Computed values

Crystal  Space group  Method  Calculated minimum direct band gap [eV]  Calculated energy gap including spin-orbit interaction [eV]
Rb2K3TcO6  C2/m  HSE06  2.87  2.83